First-principles data

CuPS in Pmn21 by hybrid DFT (HSE06) => unit cell volume (Z = 2) 97.44 Å³
ZnGeSbAs in I2₁2₁2₁ by DFT (LDA) => volume of the conventional unit cell (Z = 4) 396.7 Å³
CdTe in R3m by DFT (r2SCAN) => volume of the conventional unit cell (hexagonal axes, 18 atoms) 634.8 Å³
Ca3Ga2N4 in I41/acd by DFT (r2SCAN) => unit cell volume 1984 Å³, number of atoms in the cell 144, volume per atom 13.78 Å³
BaAg₂SnS₂Se₂ in C2 by DFT-PBEsol => unit-cell volume (16 atoms) 411.1 Å³
Ca8C in Fm-3m by DFT (r2SCAN) => volume of the unit cell (Z = 4) 1330 Å³, volume per atom 36.95 Å³
RbCuZrSe₃ in Cmcm by DFT (r2SCAN) => unit cell volume 615.4 Å³, number of atoms in the cell 24
PdTi₉O₂₀ in I4̄ by r2SCAN+U => cell volume V (60 atoms) 691.2 Å³
KPtO6I in P312 by DFT (r2SCAN) => cell volume V 139.9 Å³, number of atoms in the cell 9
Cd₃SeC₃ in P6̄m2 by DFT (r2SCAN) => unit cell volume 116.4 Å³, number of atoms in the cell 7
Zr₂VRu₅B₂ in P4/mbm by DFT (r2SCAN) => conventional cell volume (20 atoms) 265.4 Å³, volume per atom 13.27 Å³
HfNbC₂ in P6̄m2 by PBEsol+SOC => volume of the conventional unit cell 48.38 Å³, number of formula units Z 1, volume per atom 12.09 Å³